DFT results

Ag₂GeO₃ (space group P2₁2₁2₁, orthorhombic) was studied in r²SCAN, where its αe equals 1.23, its polaronic binding energy of a conduction electron equals 49 meV, its electron polaron effective mass equals 0.68 mₑ, its Fröhlich coupling constant α for holes equals 1.94, its Eb (hole polaron) equals 77 meV and its polaron effective mass mp* (holes) equals 1.9 mₑ.